Within r²SCAN, monoclinic Cs2Sn2O5 (space group #12) is found to have an electron effective mass m* of 0.37 mₑ.
Within r²SCAN, Pt2Si (space group P-62m) is found to have a calculated band-gap energy (incl. SOC) of 0.00 eV.
orthorhombic Nb3B3C (space group #63) was studied in r²SCAN, where its intrinsic resistivity at 300 K equals 29 μΩ cm.
Within r2SCAN+U+rVV10, Mn5VO12 (space group C2/m) is found to have a θCW of 146 K.
Within r2SCAN with HSE06 band edges, a C substitutional on O (CO) in cubic Na3SbO3 (space group #217) (Δμ at the growth limit of lowest defect ΔHf) is found to have a ΔHf (EF = E_VBM + Eg/2) of 4.32 eV.
Within vdW-DF-cx, hexagonal Sb2Te (space group #164) is found to have a density ρ of 6.61 g cm⁻³, an energy above the convex hull of competing phases of 6 meV per atom and an electronic DOS g(EF) of 0.06 per eV per atom.
Within r2SCAN shifted to the HSE06 gap+SOC, rhombohedral Sr4N2AtBr (space group #166) is found to have a zero-frequency electronic refractive index of 2.23, a high-frequency dielectric constant ε∞ of 4.99, an index of refraction n for 589 nm light of 2.40, a zero-frequency electronic birefringence Δn(0) of 0.042, a birefringence at a wavelength of 589 nm of 0.040 and a lowest photon energy with direct absorption coefficient α_dir ≥ 1 μm⁻¹ of 2.73 eV.
Within GGA-PBEsol, TiCdGa2 (space group P4/mmm) is found to have a V/N of 16 Å³/atom.
NaUO2(BO3) (space group Pbcm) was studied in r2SCAN shifted to the HSE06 gap, where its na(589 nm) equals 1.84, its refractive index nb at 589 nm equals 1.89 and its refractive index for 589 nm light polarised parallel to the c-axis equals 1.87.
Within HSE, monoclinic Ni2Fe2Co2Pd (space group #6) (Pm configuration, 42% heteroatomic pairs) is found to have a magnetization M of 1.8 μ_B/atom.
cubic AlTe (space group #225) was studied in r²SCAN, where its V/N equals 25 Å³/atom.
rhombohedral KPrS2 (space group #166) was studied in r2SCAN+rVV10 and r2SCAN, where its frequency of the strongest IR mode equals 174 cm⁻¹, its integrated molar absorption coefficient of the strongest IR band equals 1236 km/mol, its total intensity of the IR-active modes equals 1556 km/mol and its frequency of the highest polar LO mode equals 295 cm⁻¹.
Re substituting for Si in cubic CaSiO3 perovskite (space group Pm-3m) (1 in 8) was studied in r²SCAN, where its substitution energy equals 5.5 eV.
Within r2SCAN-L, trigonal Co2Pt (space group #164) (under biaxial strain of +2% in the (0001) plane, other dimensions fixed) is found to have a DOS near EF (about ±0.2 eV) of 0.911 states/eV per atom, a Fermi velocity averaged over the Fermi surface of 3.710 10⁵ m/s, a spin polarisation near the Fermi level of -63.02 %, a max. atomic spin moment ms of 1.891 μ_B, a ΔE vs. the undeformed cell of 13.66 meV per atom and an average in-plane stress (tensile positive) of 9.306 GPa.
tetragonal RhIrGa2 (space group #123) was studied in r²SCAN, where its Re(ε) at 633 nm equals 3.9 and its optical dielectric constant (imaginary part, 633 nm) equals 16.
Within HSE06+SOC, free carriers (electrons) in trigonal ZnPtTeO6 (space group #163) is found to have a peak relaxation-time-normalized power factor at 300 K with S at least 100 μV K⁻¹ in absolute value of 2.5 ×10¹⁰ W/(m K² s) and a peak relaxation-time-normalized power factor at 600 K with S at least 100 μV K⁻¹ in absolute value of 7.1 ×10¹⁰ W/(m K² s).
tetragonal TaCuGeSi (space group #129) was studied in SevenNet-l3i5 (machine-learned potential), where its min. optical phonon freq. at Γ (imag. as negative) equals 86.91 cm⁻¹.
orthorhombic Y2Ni8P (space group #38) was studied in r²SCAN, where its EFG tensor eigenvalue Vzz for Y equals 3.15 ×10²¹ V/m², its EFG asymmetry parameter η at the Y site equals 0.69, its EFG tensor eigenvalue Vzz for P equals -0.53 ×10²¹ V/m² and its EFG asymmetry parameter η at the P site equals 0.38.
CuAu-ordered CuInS2 was studied in r²SCAN, where its single-axis r.m.s. amplitude of vibration of S at 0 K equals 5.1 pm, its single-axis r.m.s. amplitude of vibration of S at 300 K equals 9.9 pm, its single-axis r.m.s. amplitude of vibration of Cu at 0 K equals 5.6 pm, its single-axis r.m.s. amplitude of vibration of Cu at 300 K equals 13.5 pm, its single-axis r.m.s. amplitude of vibration of In at 0 K equals 4.1 pm and its single-axis r.m.s. amplitude of vibration of In at 300 K equals 10.2 pm.
Within PET-OMat-S (machine-learned potential), Mn2FePt9 (space group P-3m1) is found to have a compression modulus of 196 GPa.
Within r²SCAN, orthorhombic ScAl3AsS3 (space group #71) is found to have an average nearest-neighbor distance around Al (CN = 6) of 2.619 Å.
Within r²SCAN, monoclinic Ca2RuSbO6 (space group #14) is found to have a mh* (2° from c) of 7.6 mₑ and an effective hole mass parallel to b of 8.1 mₑ.
Within r2SCAN+rVV10, GeSiC (space group P3m1) is found to have a calculated VBM–CBM gap of 0.0 eV.
Within r²SCAN, the (001) surface of Fe5B3 (space group I4/mcm) is found to have a surface energy of 2.6 J/m2.
Within r²SCAN, a neutral Mo vacancy (VMo) in β′-Gd2Mo3O12 (Wyckoff position 4c at (0.01, 0.21, 0.38), Mo-rich limit) is found to have an unrelaxed formation energy E_f of 18.00 eV and a change in net magnetic moment of 2 μ_B.
A N substitutional on Te (NTe) in rhombohedral Mg2TeSe (space group #160) was studied in the study of a defect (r2SCAN+rVV10, along one configuration coordinate), where its full width at half height of the defect luminescence band at 300 K equals 0.36 eV and its HR factor of the defect equals 15.6.
Within OFR2, alpha-Zn3P2 (space group P42/nmc) is found to have a formation enthalpy of -0.2 eV atom⁻¹. Experimentally, it has a formation enthalpy of -159 kJ/mol (298 K, relative to white phosphorus).
Within HSE, a (101)-oriented tetragonal Sc5Ru4Au surface (space group #123) (9.4 Å slab) is found to have a work function Φ of 3.4 eV.
Sc6Ir5Pt (space group Cmmm) was studied in r²SCAN, where its V/N equals 17 Å³/atom.
tetragonal K10Se4S (space group #87) was studied in r2SCAN+rVV10, where its mean Bader basin volume V_Bader of K equals 24.4 Å3, its mean Bader basin volume V_Bader of Se equals 54.7 Å3 and its mean Bader basin volume V_Bader of S equals 48.4 Å3.
monoclinic Zr2Pd3Pt4 (space group #12) was studied in r²SCAN, where its interband part of Im ε(ω) at a photon energy of 3 eV equals 18 and its interband part of Im ε(ω) at a photon energy of 5 eV equals 9.8.
HoMnGe (space group Pnma) was studied in r²SCAN, where its n(Ho 5d) per atom summed over filled states equals 2.3, its centre of gravity of the occupied Ho 5d states with respect to the Fermi energy equals -2.31 eV, its n(Mn 3d) per atom summed over filled states equals 5.5, its centre of gravity of the occupied Mn 3d states with respect to the Fermi energy equals -3.14 eV, its n(Ge 4s) per atom summed over filled states equals 1.4 and its centre of gravity of the occupied Ge 4s states with respect to the Fermi energy equals -9.03 eV.